Computed values

At the r2SCAN+rVV10 and r2SCAN level, Mo3Te4Se2 (P3m1, #156) shows a binding energy of the hole polaron of 3.0 meV and a mean longitudinal optical phonon energy of 31 meV.